Simulation summary

We ran r2SCAN+rVV10 on In5Bi2 (C2/m) and found that its unscreened plasma energy of the conduction electrons is 5.94 eV, its smallest eigenvalue of the unscreened plasma frequency tensor is 4.81 eV, its lowest plasmon energy is 11.59 eV, its localised surface plasmon Q factor (−ε1/ε2) for 633 nm light is 0.73, its absorptance averaged over the solar spectrum in the opaque limit is 23 % and its visible light transmittance of a 10 nm film is 13 %.
We ran DFT-r2SCAN on the Sc-Pd-Ag compound Sc₄Pd₂Ag (R3̄m, No. 166) and found that its Sc 3d PDOS per atom integrated over occupied states is 1.8, its occupied Sc 3d band center relative to the Fermi level is -1.83 eV, its Pd 4d PDOS per atom integrated over occupied states is 9.3, its occupied Pd 4d band center relative to the Fermi level is -3.78 eV, its Ag 4d PDOS per atom integrated over occupied states is 9.7 and its occupied Ag 4d band center relative to the Fermi level is -5.62 eV.